Simulation summary

[r2SCAN with HSE06 band edges] half-Heusler TbPtSb, selenium incorporated on the antimony sublattice, under the most favorable growth conditions for the defect (remark: further charges may be stable): formation energy with Fermi level at valence band top (charge +1) = 1.19 eV, formation energy with Fermi level at valence band top (charge 0) = 2.00 eV
[r2SCAN with HSE06 band edges] orthorhombic calcium zirconium trioxide, interstitial zirconium, under the most favorable growth conditions for the defect (remark: further charges may be stable): formation energy with Fermi level at valence band top (charge +4) = -11.84 eV, formation energy with Fermi level at valence band top (charge +3) = -7.37 eV, formation energy with Fermi level at valence band top (charge +2) = -3.22 eV, formation energy with Fermi level at valence band top (charge +1) = 1.42 eV, formation energy with Fermi level at valence band top (charge 0) = 6.58 eV
[r2SCAN with HSE06 band edges] orthorhombic scandium(III) molybdate, carbon incorporated on the oxygen sublattice, defect on 8d at 0.17, 0.36, 0.2, under the growth conditions where it forms most easily (remark: further charges may be stable): formation energy with Fermi level at valence band top (charge +2) = -1.06 eV, formation energy with Fermi level at valence band top (charge +1) = 2.28 eV, formation energy with Fermi level at valence band top (charge 0) = 5.66 eV, formation energy with Fermi level at valence band top (charge -1) = 9.32 eV, formation energy with Fermi level at valence band top (charge -2) = 13.57 eV
[r2SCAN+rVV10 with HSE06 band edges] stannite-type Cu2CdSnTe4, cadmium-on-copper antisite defect, under the most favorable growth conditions for the defect: formation energy with Fermi level at valence band top (charge +1) = 0.05 eV, formation energy with Fermi level at valence band top (charge 0) = 0.74 eV
[r2SCAN with HSE06 band edges] Ruddlesden-Popper distrontium titanate, interstitial strontium, under the most favorable growth conditions for the defect (remark: further charges may be stable): formation energy with Fermi level at valence band top (charge +2) = -2.96 eV, formation energy with Fermi level at valence band top (charge 0) = 4.06 eV
[r2SCAN with HSE06 band edges] CaB2C2 (space group I4/mcm), V on Ca's site, in the growth that favours it most: formation energy with Fermi level at valence band top (charge +3) = 3.55 eV, formation energy with Fermi level at valence band top (charge +2) = 2.65 eV, formation energy with Fermi level at valence band top (charge +1) = 2.65 eV, formation energy with Fermi level at valence band top (charge 0) = 3.10 eV
[r2SCAN+rVV10 with HSE06 band edges] As1 Cd1 P1 Sn1 (space group I212121, No. 24), oxygen incorporated on the phosphorus sublattice, under the most favorable growth conditions for the defect (remark: further charges may be stable): formation energy with Fermi level at valence band top (charge +1) = 1.35 eV, formation energy with Fermi level at valence band top (charge 0) = 2.07 eV, formation energy with Fermi level at valence band top (charge -1) = 2.69 eV
[r2SCAN with HSE06 band edges] Al2 Ge1 N4 Zn1 (space group I-42m, No. 121), nitrogen-site vacancy, in equilibrium with the host's decomposition products: formation energy with Fermi level at valence band top (charge +3) = -0.29 eV, formation energy with Fermi level at valence band top (charge +2) = 0.08 eV, formation energy with Fermi level at valence band top (charge +1) = 0.63 eV, formation energy with Fermi level at valence band top (charge 0) = 4.05 eV, formation energy with Fermi level at valence band top (charge -1) = 8.00 eV, formation energy with Fermi level at valence band top (charge -2) = 12.81 eV
[r2SCAN+rVV10 with HSE06 band edges] Al4Sb3As (space group P-43m), C on Sb's site, in the growth that favours it most: formation energy with Fermi level at valence band top (charge 0) = 2.00 eV, formation energy with Fermi level at valence band top (charge -1) = 2.06 eV
[r2SCAN with HSE06 band edges] Ag1 Cu1 Hg1 S4 Si1 (space group I-4, No. 82), phosphorus incorporated on the silicon sublattice, under the most favorable growth conditions for the defect: formation energy with Fermi level at valence band top (charge +1) = -0.48 eV, formation energy with Fermi level at valence band top (charge 0) = 0.96 eV
[r2SCAN with HSE06 band edges] monoclinic aluminum orthoniobate, chlorine incorporated on the oxygen sublattice, 4i site at (0.37, 0, 0.81), under the growth conditions most favorable for the defect (remark: further charges may be stable): formation energy with Fermi level at valence band top (charge +1) = -1.98 eV, formation energy with Fermi level at valence band top (charge 0) = 1.61 eV
[r2SCAN with HSE06 band edges] monoclinic bismuth sesquioxide, fluorine incorporated on the oxygen sublattice, 4e (0.28, 0.2, 0.21), under optimal growth conditions for forming this defect: formation energy with Fermi level at valence band top (charge +1) = -1.69 eV, formation energy with Fermi level at valence band top (charge 0) = 1.39 eV, formation energy with Fermi level at valence band top (charge -1) = 3.90 eV
[r2SCAN with HSE06 band edges] trihafnium tetranitride (space group C2/m, No. 12), cobalt incorporated on the hafnium sublattice, 4i site at (0.23, 0, 0.73), under the growth conditions most favorable for the defect (remark: further charges may be stable): formation energy with Fermi level at valence band top (charge +2) = 3.03 eV, formation energy with Fermi level at valence band top (charge +1) = 3.64 eV, formation energy with Fermi level at valence band top (charge 0) = 4.10 eV, formation energy with Fermi level at valence band top (charge -1) = 4.96 eV, formation energy with Fermi level at valence band top (charge -2) = 6.49 eV
[r2SCAN with HSE06 band edges] Al1 Ba1 F1 O4 Sr2 (space group I4/mcm, No. 140), potassium incorporated on the barium sublattice, under the most favorable growth conditions for the defect (remark: further charges may be stable): formation energy with Fermi level at valence band top (charge 0) = 0.88 eV, formation energy with Fermi level at valence band top (charge -1) = 1.97 eV
[r2SCAN with HSE06 band edges] O7 S3 Si2 Y4 (space group I41/amd, No. 141), chromium incorporated on the yttrium sublattice, 16g site at (0.17, 0.42, 0.88), under growth conditions most favorable to the defect: formation energy with Fermi level at valence band top (charge +1) = 1.57 eV, formation energy with Fermi level at valence band top (charge 0) = 2.23 eV, formation energy with Fermi level at valence band top (charge -1) = 4.08 eV, formation energy with Fermi level at valence band top (charge -2) = 7.51 eV
[r2SCAN with HSE06 band edges] Ca1 Ge1 O5 Zr1 (space group P-1, No. 2), lithium incorporated on the calcium sublattice, under the most favorable growth conditions for the defect (remark: further charges may be stable): formation energy with Fermi level at valence band top (charge +2) = 0.60 eV, formation energy with Fermi level at valence band top (charge +1) = 1.30 eV, formation energy with Fermi level at valence band top (charge 0) = 1.82 eV, formation energy with Fermi level at valence band top (charge -1) = 3.27 eV